We ran r²SCAN on B2 Ir5 Mg2 Mo1 [P4/mbm, tetragonal] and found that its interband ε$_{2}$ at 0.5 eV is 8.8, its interband ε$_{2}$ at 0.75 eV is 28, its interband ε$_{2}$ at 1 eV is 28, its interband ε$_{2}$ at 1.25 eV is 31, its interband ε$_{2}$ at 1.5 eV is 26 and its interband ε$_{2}$ at 2 eV is 20.
We ran r²SCAN on Ca2 Cu1 Pd1 [P2$_{1}$/m, monoclinic] and found that its incompressibility is 46 GPa.